DFT results

crystal	space group	method	result	observed
Na4PbGe2S6	C2, no. 5	hybrid DFT (HSE06)	calculated band gap 2.80 eV	Na4PbGe2S6 (monoclinic): band gap 2.43 eV
Li4PbPdO6	C2	r2SCAN+SOC	r2SCAN band gap with spin-orbit coupling 2.22 eV	-
Nb6NiGa	Pm-3, no. 200	DFT (r2SCAN)	average volume per atom 16.8 Å3/atom	-
Sr2AlGe3	Fmmm, no. 69	DFT (r2SCAN)	optical dielectric constant (real part, 633 nm) 0.73; ε″(633 nm) 11	-